Simulation summary

Task: estimate the r2SCAN meta-GGA result for TaV5Ru6 (Cmmm).
Answer: density of states at the Fermi energy 1.02 per eV per atom

Task: estimate the r2SCAN meta-GGA result for EuPdIn (P-62m).
Answer: density of states at the Fermi energy 0.75 per eV per atom

Q: What does r2SCAN meta-GGA give for ordered ScZr0.5Ti0.5N2 (P2/m)?
A: The density of states at the Fermi energy is 0.28 per eV per atom.

Q: What does r2SCAN meta-GGA give for Nb12AuAl3 (Pmmm)?
A: The density of states at the Fermi energy is 1.37 per eV per atom.